Calculated properties

With r2SCAN+rVV10, we obtain for hexagonal Ba2Zn2Bi2O [P63/mmc] a vibrational entropy S_vib at T = 50 K of 50.4 J/(mol K), a vibrational entropy S_vib at T = 100 K of 125.3 J/(mol K), a vibrational entropy S_vib at T = 200 K of 226.8 J/(mol K), a vibrational entropy S_vib at T = 298 K of 291.2 J/(mol K), a vibrational entropy S_vib at T = 600 K of 410.2 J/(mol K) and a vibrational entropy S_vib at T = 1000 K of 499.1 J/(mol K).
With DFT (r2SCAN), we obtain for orthorhombic Mg7SiN6 [Ibam] a vibrational entropy S_vib at T = 50 K of 4 J/(mol K), a vibrational entropy S_vib at T = 100 K of 32 J/(mol K), a vibrational entropy S_vib at T = 200 K of 120 J/(mol K), a vibrational entropy S_vib at T = 298 K of 207 J/(mol K), a vibrational entropy S_vib at T = 600 K of 410 J/(mol K) and a vibrational entropy S_vib at T = 1000 K of 578 J/(mol K).